Computed values

Ni2CuAl3 (P4/mmm)
functional: DFT (r2SCAN)
rigidity modulus: 77.4 GPa
Young modulus: 200 GPa
Poisson's ratio: 0.30
D_calc: 5.99 g/cm^3
bulk modulus −V(∂P/∂V): 163 GPa
Ranganathan–Ostoja-Starzewski anisotropy index: 2.2

Ti2MnNiRh2Al2 (P-4m2)
functional: DFT (r2SCAN)
rigidity modulus: 99.9 GPa
Young modulus: 257 GPa
Poisson's ratio: 0.29
D_calc: 7.35 g/cm^3
bulk modulus −V(∂P/∂V): 200 GPa
Ranganathan–Ostoja-Starzewski anisotropy index: 0.17

CaY2InN (P4/mmm)
functional: DFT (r2SCAN)
rigidity modulus: 65.8 GPa
Young modulus: 155 GPa
Poisson's ratio: 0.18
D_calc: 5.10 g/cm^3
bulk modulus −V(∂P/∂V): 79.8 GPa
Ranganathan–Ostoja-Starzewski anisotropy index: 0.06

Rb2Y2NpSe6 (C2/m)
functional: r²SCAN+rVV10
rigidity modulus: 19.2 GPa
Young modulus: 48.2 GPa
Poisson's ratio: 0.25
D_calc: 4.90 g/cm^3
bulk modulus −V(∂P/∂V): 31.5 GPa
Ranganathan–Ostoja-Starzewski anisotropy index: 0.85

CaLaIr2Ga (Imm2)
functional: DFT (r2SCAN)
rigidity modulus: 38.9 GPa
Young modulus: 104 GPa
Poisson's ratio: 0.33
D_calc: 9.88 g/cm^3
bulk modulus −V(∂P/∂V): 102 GPa
Ranganathan–Ostoja-Starzewski anisotropy index: 0.58

SrTa2H6 (Fd-3m)
functional: DFT (r2SCAN)
rigidity modulus: 65 GPa
Young modulus: 163 GPa

Heusler Co2FeGe (Fm-3m)
functional: DFT (r2SCAN)
rigidity modulus: 102 GPa
Young modulus: 265 GPa

GdScO2 (R-3m)
functional: DFT (r2SCAN)
rigidity modulus: 56.7 GPa
Young modulus: 147 GPa
Poisson's ratio: 0.30
D_calc: 5.59 g/cm^3
bulk modulus −V(∂P/∂V): 116 GPa
Ranganathan–Ostoja-Starzewski anisotropy index: 0.36

C13H8BrClFNO (P-1)
functional: r²SCAN+rVV10
rigidity modulus: 5.0 GPa
Young modulus: 13.1 GPa
Poisson's ratio: 0.31
D_calc: 1.86 g/cm^3
bulk modulus −V(∂P/∂V): 10.9 GPa
Ranganathan–Ostoja-Starzewski anisotropy index: 7.3

Ba6Rh2Te (P-31m)
functional: DFT (r2SCAN)
rigidity modulus: 6.6 GPa
Young modulus: 17.8 GPa
Poisson's ratio: 0.35
D_calc: 4.58 g/cm^3
bulk modulus −V(∂P/∂V): 19.4 GPa
Ranganathan–Ostoja-Starzewski anisotropy index: 1.4

Sc5Ga4Al (P4/mmm)
functional: DFT (r2SCAN)
rigidity modulus: 36.7 GPa
Young modulus: 95.8 GPa
Poisson's ratio: 0.31
D_calc: 4.71 g/cm^3
bulk modulus −V(∂P/∂V): 82.8 GPa
Ranganathan–Ostoja-Starzewski anisotropy index: 6.9

Cr(NH3)2HP2O7·3H2O (P-1)
functional: r²SCAN+U+rVV10
rigidity modulus: 13.9 GPa
Young modulus: 35.2 GPa
Poisson's ratio: 0.27
D_calc: 2.15 g/cm^3
bulk modulus −V(∂P/∂V): 24.1 GPa
Ranganathan–Ostoja-Starzewski anisotropy index: 1.2

ZnAlON (Pca21)
functional: DFT (r2SCAN)
rigidity modulus: 61.2 GPa
Young modulus: 160 GPa
Poisson's ratio: 0.31
D_calc: 4.23 g/cm^3
bulk modulus −V(∂P/∂V): 137 GPa
Ranganathan–Ostoja-Starzewski anisotropy index: 0.05

ScMgCu (P-62m)
functional: DFT (r2SCAN)
rigidity modulus: 25.3 GPa
Young modulus: 68.0 GPa
Poisson's ratio: 0.34
D_calc: 3.95 g/cm^3
bulk modulus −V(∂P/∂V): 72.8 GPa
Ranganathan–Ostoja-Starzewski anisotropy index: 2.4

Zr3Cu2Zn (Fd-3m)
functional: DFT (r2SCAN)
rigidity modulus: 38.6 GPa
Young modulus: 104 GPa
Poisson's ratio: 0.35
D_calc: 7.43 g/cm^3
bulk modulus −V(∂P/∂V): 118 GPa
Ranganathan–Ostoja-Starzewski anisotropy index: 0.31

HfPt7 (I4/mmm)
functional: DFT (r2SCAN)
rigidity modulus: 77.4 GPa
Young modulus: 211 GPa
Poisson's ratio: 0.36
D_calc: 20.4 g/cm^3
bulk modulus −V(∂P/∂V): 252 GPa
Ranganathan–Ostoja-Starzewski anisotropy index: 0.76

HfZrN (P3m1)
functional: DFT (r2SCAN)
rigidity modulus: 83 GPa
Young modulus: 213 GPa

MnRu3Si4 (R3)
functional: DFT (r2SCAN)
rigidity modulus: 97 GPa
Young modulus: 251 GPa

NiPd2Se6 (C2/m)
functional: r²SCAN+rVV10
rigidity modulus: 12.8 GPa
Young modulus: 34.9 GPa
Poisson's ratio: 0.36
D_calc: 6.56 g/cm^3
bulk modulus −V(∂P/∂V): 34.7 GPa
Ranganathan–Ostoja-Starzewski anisotropy index: 20

C6H6MnO6S (Pnma)
functional: r²SCAN+rVV10
rigidity modulus: 11.0 GPa
Young modulus: 29.2 GPa
Poisson's ratio: 0.33
D_calc: 2.00 g/cm^3
bulk modulus −V(∂P/∂V): 23.5 GPa
Ranganathan–Ostoja-Starzewski anisotropy index: 3.2

NiV2O6 (C2/c)
functional: r²SCAN+U
rigidity modulus: 36 GPa
Young modulus: 93 GPa

TbCoC2 (Amm2)
functional: DFT (r2SCAN)
rigidity modulus: 103 GPa
Young modulus: 261 GPa
Poisson's ratio: 0.26
D_calc: 8.37 g/cm^3
bulk modulus −V(∂P/∂V): 174 GPa
Ranganathan–Ostoja-Starzewski anisotropy index: 0.40

C18H32MnN2O8P2 (P-1)
functional: r²SCAN+rVV10
rigidity modulus: 7.9 GPa
Young modulus: 20.7 GPa
Poisson's ratio: 0.32
D_calc: 1.55 g/cm^3
bulk modulus −V(∂P/∂V): 15.6 GPa
Ranganathan–Ostoja-Starzewski anisotropy index: 6.6

Y6SnSe3S2 (C2/m)
functional: DFT (r2SCAN)
rigidity modulus: 45.8 GPa
Young modulus: 115 GPa
Poisson's ratio: 0.25
D_calc: 5.46 g/cm^3
bulk modulus −V(∂P/∂V): 77.9 GPa
Ranganathan–Ostoja-Starzewski anisotropy index: 1.3